Crystal	Symmetry	Method	Width of the hyperbolic range of photon energy [eV]	Chroma C*	Lightness L*	Redness a*	Yellowness b*	Least plasma energy over polarisations [eV]
Zr2S3	No. 12	r2SCAN meta-GGA	0.12	22	60	16	16	3.14
ZrSiSe	No. 129	r2SCAN+rVV10	0.01	2	71	-2	1	1.27
PtZnSn	No. 216	r2SCAN meta-GGA	0.00	39	88	-1	39	8.10
PdSn4	No. 229	r2SCAN meta-GGA	0.00	4	92	2	4	8.34
Y2AsPo5	Amm2	r2SCAN+rVV10	1.07	14	74	10	9	0.63
Sc4Se4S	No. 12	r2SCAN meta-GGA	0.00	16	51	-6	-15	2.58
BaGa3Ge	No. 107	r2SCAN meta-GGA	0.00	3	81	1	-3	1.89
BaZnSi	No. 194	r2SCAN+rVV10	0.00	6	64	6	-1	1.32
Sr3CaTl2N2	No. 38	r2SCAN meta-GGA	1.52	5	69	5	0.00	0.68
tetragonal BaNi2As2	I4/mmm	r2SCAN+rVV10	0.00	7	66	3	7	2.86
C15 HfZn2	No. 227	r2SCAN meta-GGA	0.00	12	79	0.00	12	4.32
RhIrO4	No. 65	r2SCAN meta-GGA	0.00	13	54	8	-10	2.98